Simulation summary

orthorhombic Ba$_{2}$La$_{8}$Al$_{2}$BiO$_{3}$Te [No. 65] was studied in r2SCAN+rVV10, where its E$_{form}$ equals -1.62 eV per atom.
trigonal MgCd$_{2}$Zn$_{3}$Te$_{6}$ [No. 156] was studied in DFT (r2SCAN), where its lowest Γ-point phonon frequency excluding acoustic modes (imaginary reported as negative) equals 20.85 1/cm.
perovskite DyCrO$_{3}$ was studied in r2SCAN+U (remark: 4f moments left out), where its largest local moment equals 2.37 μB, its volume magnetization μ$_{0M}$ equals 0.00 T and its energy advantage of parallel spin alignment over the best alternative arrangement equals -25 meV per magnetic atom. When DyCrO3 (Pnma) is measured, the ordered moment is 9.6 μB (orthorhombic perovskite, for Dy, neutron diffraction).
Within DFT (r2SCAN), tetragonal Ti$_{2}$IrPt [No. 123] is found to have an orbital-resolved DOS at E$_{F}$ for Ti 3d (eV⁻¹ per Ti atom) of 0.94, an orbital-resolved DOS at E$_{F}$ for Ir 5d (eV⁻¹ per Ir atom) of 0.27 and an orbital-resolved DOS at E$_{F}$ for Pt 5d (eV⁻¹ per Pt atom) of 0.19.
Within r2SCAN+rVV10, amorphous As$_{17}$Te$_{64}$Se$_{19}$ (remark: a learned potential made the glass; its conductivities tend to be high) is found to have a minimum thermal conductivity κ$_{min}$ at 300 K from the Cahill model of 0.23 W/m·K, a high-temperature limit of the Cahill-Pohl minimum thermal conductivity of 0.23 W/m·K, a v$_{L}$ of 2.13 km/s and a v$_{T}$ of 1.14 km/s.
Within PET-OMat-S (machine-learned potential), tetragonal Sr$_{2}$ScAg$_{3}$ [No. 123] is found to have a G$_{H}$ of 16.72 GPa, a VRH Young's modulus of 43.97 GPa, a C$_{11}$ of 56.73 GPa, a C$_{12}$ of 31.56 GPa, a C$_{13}$ of 29.06 GPa and a C$_{33}$ of 64.20 GPa.
Within hybrid DFT (HSE06), triclinic K$_{8}$ThMo$_{6}$O$_{24}$ [No. 2] is found to have a calculated band gap of 5.54 eV.
rhombohedral SrAg$_{4}$Sb$_{2}$ [No. 166] was studied in HSE06 with spin–orbit coupling, where its S$_{undoped}$(600 K) with DOS scattering equals -1 uV/K and its S$_{undoped}$(900 K) with DOS scattering equals 0 uV/K.